Task: estimate the r2SCAN meta-GGA result for monoclinic InNa$_{2}$K$_{3}$O$_{4}$ in P2$_{1}$/c, #14.
Answer: volume of the unit cell (Z = 4) 724.4 Å³

Task: estimate the r2SCAN meta-GGA result for rhombohedral GaZr$_{2}$C in R3m, #160.
Answer: volume of the conventional unit cell (hexagonal axes, 12 atoms) 204.5 Å³

Task: estimate the r2SCAN meta-GGA result for triclinic TlHg$_{2}$CsTeSe$_{3}$ in P1, #1.
Answer: unit cell volume 297.9 Å³, number of atoms in the cell 8 and volume per atom 37.24 Å³

Task: estimate the r2SCAN+rVV10 result for SrLa5W2O12Cl5 in P-1.
Answer: conventional cell volume 827.5 Å³ and number of formula units Z 2

Task: estimate the r2SCAN meta-GGA result for Sr9P5N in Cm.
Answer: unit-cell volume (Z = 2) 920.4 Å³

Q: What does HSE06 hybrid DFT give for tetragonal AZTS in I-4, #82?
A: The unit cell volume is 372.7 Å³ and the number of formula units Z is 2.

Q: What does r2SCAN meta-GGA give for orthorhombic Pd$_{3}$ZrSi$_{3}$ in Cmcm, #63?
A: The cell volume V is 422.0 Å³, the number of atoms in the cell is 28 and the volume per atom is 15.07 Å³.

Q: What does PET-MAD-S 1.6 (machine-learned potential) give for trigonal InRaO$_{6}$I in P312, #149?
A: The cell volume is 149.8 Å³ and the number of formula units Z is 1.

Task: estimate the GGA-PBEsol result for rhombohedral Ni$_{2}$Te$_{3}$ in R-3, #148.
Answer: unit cell volume (hexagonal axes) 610.8 Å³, number of atoms in the cell 30 and volume per atom 20.36 Å³

Task: estimate the rigid-ion Morse (force field) result for Ca2MnO3 in Immm.
Answer: unit cell volume 153.6 Å³ and number of formula units Z 2

Task: estimate the EAM (force field) result for tetragonal Mo$_{3}$Ti in P4/mmm, #123.
Answer: volume of the unit cell 63.80 Å³, number of formula units Z 1 and volume per atom 15.95 Å³

Task: estimate the PET-OMat-S (machine-learned potential) result for tetragonal Li$_{2}$IrMg in I4/mmm, #139.
Answer: cell volume (Z = 2) 117.9 Å³

Task: estimate the MACE-MPA-0 (machine-learned potential) result for trigonal Zn$_{3}$PbS$_{4}$ in P3m1, #156.
Answer: unit cell volume (8 atoms) 186.0 Å³

Task: estimate the r2SCAN+U+rVV10 result for triclinic V$_{3}$Cu$_{2}$K$_{3}$F$_{22}$ in P-1, #2.
Answer: cell volume 402.3 Å³ and number of formula units Z 1

Q: What does r2SCAN meta-GGA give for Cd2HgZnTe4 in Cm?
A: The volume of the unit cell is 536.4 Å³ and the number of atoms in the cell is 16.

Q: What does rev-vdW-DF2 give for Pd5AlI2 in I4/mmm?
A: The unit-cell volume is 324.3 Å³, the number of formula units Z is 2 and the volume per atom is 20.27 Å³.